HSE06 + spin-orbit coupling run on SrBiCuOSe2 [P2_1/m, No. 11] finished: undoped conductivity over relaxation time (best conducting, 900 K) = 0.0066 ×10¹⁸ per Ω m s
r2SCAN+U run on Cu(NO3)2 (cupric nitrate) [Pbca, No. 61] finished: density = 2.98 g/cm³, energy above competing phases = 13 meV/atom
r2SCAN+DMFT at 600 K with a fixed double counting run on spinel nickel cobalt sulphide, double counting: fixed, bands: r2scan, kelvin: 600 finished: magnetic ions' share of the states at the poorer edge of the gap by DMFT, taken as 0 if there is no gap or a wide band sets it = 0.00 %
r2SCAN+rVV10 run on Ti0.65Nb0.35O2.175 glass (remark: a learned potential made the glass) finished: density = 4.165 g/cm³, Young's modulus = 99.487 GPa, mean coordination of the cations = 5.640, mean bond length = 1.950 Å, formation energy = -3.114 eV/atom
a dielectric-dependent hybrid + spin-orbit coupling run on β-Al1.25In0.25Ga0.5O3/β-Ga2O3 on β-AlGaO3(−201) finished: electron barrier from the first layer into the second = -0.734 eV, computed first layer's gap = 6.07 eV, computed second layer's gap = 5.24 eV
r2SCAN run on LaAgZnAl2 [I-4m2] finished: mean Bader charge (La) = 1.46 e, mean Bader charge (Ag) = -1.43 e, mean Bader charge (Zn) = -0.83 e, mean Bader charge (Al) = 0.40 e
r2SCAN run on chalcopyrite cadmium germanium diarsenide finished: volume = 25 Å³ per atom
r2SCAN+rVV10 run on I4_1/amd ZrSiO4(110)/Pmn2_1 Te2SO7(010) stack finished: work of separation = 0.237 J/m², shortest distance across = 2.50 Å, interface dipole = 1.11 eV
r2SCAN+SOC run on Co2HfSi2 [I4/mmm], Ir substituting for Hf, 1 in 5 finished: substitution energy = 3.5 eV
r2SCAN shifted to the HSE06 gap run on KCd2GaO4 [I-42m, No. 121] finished: refractive index at 589 nm (across c) = 2.05, refractive index at 589 nm (along c) = 2.02
r2SCAN+U run on MgFeAlCr3O8 [P1, No. 1] finished: elastic constant (C24) = -2.7 GPa, elastic constant (C25) = -6.2 GPa, elastic constant (C26) = 2.4 GPa, elastic constant (C34) = -4.1 GPa, elastic constant (C35) = -0.9 GPa, elastic constant (C36) = 2.2 GPa
r2SCAN+rVV10 shifted to the HSE06 gap run on Pb2ZnO2Br2 [C2/m, No. 12] finished: refractive index at long wavelengths = 2.28, electronic permittivity = 5.19, refractive index at 589 nm = 2.38, birefringence at long wavelengths = 0.126, birefringence at 589 nm = 0.150, Abbe number = 17
r2SCAN+rVV10 run on Fm-3m LiBr(110)/P6_3/mmc BaAgSb(0001) stack finished: work of separation = 0.272 J/m², shortest distance across = 3.30 Å, interface dipole = 0.332 eV
r2SCAN run on Ca3AgGe3 [C2/m] finished: unscreened plasma energy of free electrons = 2.58 eV, least unscreened plasma energy over polarisations = 1.22 eV, lowest plasmon = 13.36 eV, sunlight absorbed by an opaque piece = 57 %, daylight through a 10 nm film = 27 %, width of hyperbolic range = 0.20 eV
MS2 run on MoAu2Cu [P4mm, No. 99] (remark: doubtful) finished: mean Fermi velocity = 4.034 10⁵ m/s
rev-vdW-DF2 run on PtNiF2 [R-3m, No. 166], +1.2% biaxial strain in the (0001) plane finished: density of states within about 0.2 eV of the Fermi level = 0.715 states/eV per atom, mean Fermi velocity = 2.668 10⁵ m/s, spin polarisation near the Fermi level = 3.13 %, largest spin moment on one atom = 1.602 μB, energy relative to the unstrained cell = 2.223 meV/atom, mean in-plane stress, positive in tension = 2.360 GPa
r2SCAN+rVV10 run on Rb2ScNpTe4 [P2/m, No. 10] finished: field gradient Vzz (Sc) = 0.50 ×10²¹ V/m², field gradient's asymmetry (Sc) = 0.73, quadrupole coupling size (Sc) = 2.66 MHz, highest NQR line (Sc) = 0.538 MHz
PBEsol run on HgZn2S3 [C2, No. 5] finished: volume = 19 Å³ per atom
PET-OMat-S (machine-learned potential) run on MnCo2Pd [P4mm, No. 99], at 9 GPa finished: lowest optical phonon at the zone centre (negative if imaginary) = 121.0 cm⁻¹
r2SCAN run on 1:2 ordered perovskite barium magnesium niobium oxide finished: rms displacement along one axis at 0 K (Ba) = 0.035 Å, rms displacement along one axis at 0 K (Mg) = 0.050 Å, rms displacement along one axis at 0 K (Nb) = 0.031 Å, rms displacement along one axis at 0 K (O) = 0.058 Å
r2SCAN+rVV10 run on YIn2SbTe6 [Pm, No. 6] finished: energy of formation = -0.6 eV per atom
r2SCAN run on Sc6P5 [C2/m, No. 12] finished: mean Bader basin volume (Sc) = 13.1 Å³, mean Bader basin volume (P) = 28.2 Å³
r2SCAN run on Zn3GaRhO6 [R3m, No. 160] finished: powder d = 2.63 pm/V, largest d with pump and harmonic polarised alike = 3.40 pm/V, Miller ratio = 0.040 pm/V
r2SCAN with HSE06 band edges run on MgSnO3 [R3c], N on O's site finished: unpaired electrons (charge +3) = 0.00, unpaired electrons (charge +2) = 1, unpaired electrons (charge +1) = 0.00, unpaired electrons (charge 0) = 1, unpaired electrons (charge -1) = 0.00
r2SCAN run on Hf2Co3Si [P6_3/mmc, No. 194] finished: resistivity times mean free path along worst axis = 21.7 ×10⁻¹⁶ Ω m²
r2SCAN run on Pd3As [I-4, No. 82] finished: shear modulus = 24.5 GPa, Young's modulus = 69.9 GPa, Poisson ratio = 0.43, density = 10.7 g/cm³, hydrostatic bulk modulus = 163 GPa, universal anisotropy index = 1.4 [observed: density = 10.91 g/cm³ (Fe3P type, X-ray density)]
r2SCAN+rVV10 run on Si–B–H glass (38 at.% Si, 37 at.% B and 25 at.% H, 2.259 g/cc) (remark: a learned potential made the glass; this method failed its lab check; its conductivities tend to be low) finished: Allen-Feldman thermal conductivity (100 K) = 0.343 W/(m K), Allen-Feldman thermal conductivity (150 K) = 0.453 W/(m K), Allen-Feldman thermal conductivity (200 K) = 0.521 W/(m K), Allen-Feldman thermal conductivity (250 K) = 0.566 W/(m K), Allen-Feldman thermal conductivity (400 K) = 0.636 W/(m K), Allen-Feldman thermal conductivity (500 K) = 0.659 W/(m K)
PET-OMat-S (machine-learned potential) run on In3Al2N4As [Imm2, No. 44] finished: lowest optical phonon at the zone centre (negative if imaginary) = 57.38 cm⁻¹
r2SCAN+rVV10 run on C19H13IN2O2 [P2_1, No. 4] finished: mean electron mass = 18.00 electron masses
r2SCAN run on Fe2NiPt9 [P4/mmm] finished: mean Bader charge (Fe) = 1.05 e, mean Bader charge (Ni) = 0.51 e, mean Bader charge (Pt) = -0.29 e
r2SCAN run on CaIn4Sb2 [R-3m, No. 166] finished: density = 6.295 g/cm³, mean distance to the nearest neighbour = 3.088 Å, lattice constant a = 5.450 Å, lattice constant c = 22.86 Å, mean distance from the In site to its first shell of neighbours = 3.438 Å
HSE06 run on MgSn(PO4)2 [C2/m] finished: computed band gap = 4.9 eV